When Ti₄Ta₂Zn₃C₃ [C2/c, monoclinic] is calculated with DFT (r2SCAN), the states at the Fermi level is 0.42 per eV per atom. We ran DFT (r2SCAN) on SrIn₂GeSi [P3m1, trigonal] and found that its states at the Fermi level is 0.081 per eV per atom. We ran DFT (r2SCAN) on Y6RuZn5 [Cmmm] and found that its states at the Fermi level is 0.59 per eV per atom. We ran DFT (r2SCAN) on RhInSb [F4̄3m, cubic] and found that its states at the Fermi level is 0.41 per eV per atom. We ran DFT (r2SCAN) on Ni8IrPt2 [P-1] and found that its states at the Fermi level is 0.99 per eV per atom. We ran DFT (r2SCAN) on LaPt₂Zn₅ [Immm, orthorhombic] and found that its states at the Fermi level is 0.41 per eV per atom. When MnNiP [P2₁/m, monoclinic] is calculated with DFT (r2SCAN), the states at the Fermi level is 0.38 per eV per atom. When La₃MgPt₂AuIn₂ [Amm2, orthorhombic] is calculated with DFT (r2SCAN), the states at the Fermi level is 0.72 per eV per atom. When Mg₁₃Pt₂ [P1̄, triclinic] is calculated with DFT (r2SCAN), the states at the Fermi level is 0.34 per eV per atom. We ran DFT (r2SCAN) on Hf₄AlGe [I422, tetragonal] and found that its states at the Fermi level is 0.58 per eV per atom. We ran r²SCAN+rVV10 on C₁₆H₈Br₄I₃S₁₂ [P1̄, triclinic] and found that its states at the Fermi level is 0.12 per eV per atom. We ran DFT (r2SCAN) on ScCo₂Sn [P6₃/mmc, hexagonal] and found that its states at the Fermi level is 0.48 per eV per atom.